DFT results

Ga3SiCN3 (Pm) was studied in DFT-r2SCAN, where its mean phonon frequency (Ga) equals 240 cm-1, its mean phonon frequency (Si) equals 488 cm-1, its mean phonon frequency (C) equals 700 cm-1 and its mean phonon frequency (N) equals 614 cm-1.
SrCu2SiS4 (I-42m) was studied in DFT-r2SCAN, where its mean phonon frequency (Sr) equals 105 cm-1, its mean phonon frequency (Cu) equals 90 cm-1, its mean phonon frequency (Si) equals 395 cm-1 and its mean phonon frequency (S) equals 253 cm-1.
AgBiO2 (P21/m) was studied in r2SCAN+rVV10, where its mean phonon frequency (Ag) equals 118 cm-1, its mean phonon frequency (Bi) equals 106 cm-1 and its mean phonon frequency (O) equals 378 cm-1.
Within r2SCAN+rVV10, Ba7Br2Cl12 (P-6) is found to have a mean phonon frequency (Ba) of 85 cm-1, a mean phonon frequency (Br) of 57 cm-1 and a mean phonon frequency (Cl) of 154 cm-1.